Calculated properties

r2SCAN meta-GGA predicts that orthorhombic YTaN$_2$O (Fmm2) has an orientationally averaged effective hole mass (harmonic average) of 0.474 mₑ.
HSE06+D3(BJ) predicts that trigonal Ge$_3$Ga$_3$Sb$_3$SeS$_2$ (P31m) has an orientationally averaged effective hole mass (harmonic average) of 0.246 mₑ, an arithmetic mean of the Voigt and Reuss shear moduli of 23.61 GPa, a VRH Young's modulus of 58.27 GPa, an ω$_{max}$(Γ) of the simulation cell of 312.6 cm-1, a mixing energy relative to GeGaSbSe and GeGaSbS in the P3m1 structure of -1.322 meV per atom and a Poisson's ratio ν$_H$ in the Hill approximation of 0.234.
r2SCAN meta-GGA predicts that tetragonal Mg$_4$Sb$_2$O (I4/mmm) has an orientationally averaged effective hole mass (harmonic average) of 0.354 mₑ.
GGA-PBEsol gives monoclinic ordered Al$_{0.75}$In$_{0.25}$P$_{0.5}$Sb$_{0.5}$ (Cm) (remark: doubtful) an orientationally averaged effective hole mass (harmonic average) of 0.357 mₑ.